First-principles data

Formula & Symmetry & Case & Theory & Result \\
\hline
Ni2Sc2O7 & Fd-3m & interstitial H, in equilibrium with the phases into which the crystal would decompose & r2SCAN with HSE06 band edges & formation energy with Fermi level at valence band top (charge +1) -0.53 eV; formation energy with Fermi level at valence band top (charge 0) 1.44 eV \\
Ni$_2$As & P4/nmm, tetragonal & - & r2SCAN & permittivity at 633 nm (ε1) -3.7; permittivity at 633 nm (ε2) 16 \\